Calculated properties

Task: estimate the HSE result for La on Ca's site next to interstitial F in CaF2 (Fm-3m).
Answer: total spin moment for q = +1 1 Bohr magnetons and total spin moment for q = 0 0 Bohr magnetons

Q: What does HSE give for an Al–Be defect pair (Al$_{B}$–Be$_{B}$) in hexagonal boron nitride?
A: The total spin moment for q = +1 is 2 Bohr magnetons, the total spin moment for q = 0 is 1 Bohr magnetons and the total spin moment for q = -1 is 0 Bohr magnetons.

Task: estimate the HSE result for a F–Sc defect pair (F$_{N}$–Sc$_{Ga}$) in wurtzite gallium(III) nitride.
Answer: total spin moment for q = +2 0 Bohr magnetons and total spin moment for q = 0 0 Bohr magnetons

Q: What does HSE give for a B–C defect pair (B$_{C}$–C$_{i}$) in diamond (carbon)?
A: The total spin moment for q = +1 is 0 Bohr magnetons, the total spin moment for q = 0 is 1 Bohr magnetons and the total spin moment for q = -2 is 1 Bohr magnetons.

Task: estimate the HSE result for a vacancy–vacancy defect pair (v$_{O}$–v$_{Sc}$) in bixbyite scandium(III) oxide.
Answer: total spin moment for q = -1 0 Bohr magnetons, total spin moment for q = -2 1 Bohr magnetons and total spin moment for q = -3 0 Bohr magnetons

Q: What does HSE give for a C–Sn defect pair (C$_{As}$–Sn$_{In}$) in CuAu-I ordered In$_{0.5}$Ga$_{0.5}$As (P$\bar{4}$m2, #115) (ordered alloy phase)?
A: The total spin moment for q = 0 is 0 Bohr magnetons.

Q: What does HSE give for an In–In defect pair (In$_{Ge}$–In$_{Ge}$) in diamond-cubic germanium (Fd$\bar{3}$m, #227)?
A: The total spin moment for q = 0 is 0 Bohr magnetons, the total spin moment for q = -1 is 1 Bohr magnetons and the total spin moment for q = -2 is 0 Bohr magnetons.

Q: What does HSE give for an Al–N defect pair (Al$_{Ga}$–N$_{O}$) in InGaZnO$_4$ (IGZO) (P2/m, #10) (ordered alloy phase)?
A: The total spin moment for q = +2 is 1 Bohr magnetons, the total spin moment for q = 0 is 1 Bohr magnetons and the total spin moment for q = -1 is 0 Bohr magnetons.

Q: What does HSE give for a N–Na defect pair (N$_{O}$–Na$_{Sn}$) in tetragonal stannous oxide?
A: The total spin moment for q = -2 is 0 Bohr magnetons.

Q: What does HSE give for a C–N defect pair (C$_{As}$–N$_{As}$) in zincblende gallium(III) arsenide?
A: The total spin moment for q = -1 is 0 Bohr magnetons.